* Y₂ZrIr₃ (P4/mmm, no. 123): r²SCAN cell volume V 115.9 Å³, number of formula units Z 1
* TaPt (P4/mmm): GGA-PBEsol unit cell volume 31.75 Å³, number of atoms in the cell 2
* NaCl-type BaSe: r²SCAN+D4 volume of the unit cell (8 atoms) 291.0 Å³, volume per atom 36.38 Å³
* NbMoCo₄ (P3̄m1, no. 164): GGA-PBEsol volume of the conventional unit cell 142.9 Å³, number of formula units Z 2, volume per atom 11.91 Å³
* AgCdInPo₃ (Cm, no. 8): r²SCAN+rVV10 unit cell volume 444.1 Å³, number of atoms in the cell 12, volume per atom 37.01 Å³
* GdFe₄As₂ (P4₂/mnm, no. 136): PBE+U unit cell volume 205.5 Å³, number of atoms in the cell 14
* NiB (I4₁/amd, no. 141): TM volume of the unit cell (16 atoms) 125.6 Å³
* 1T-HfS₂ (P3̄m1, no. 164): PBE+D3(BJ) volume of the conventional unit cell (Z = 1) 64.54 Å³, volume per atom 21.51 Å³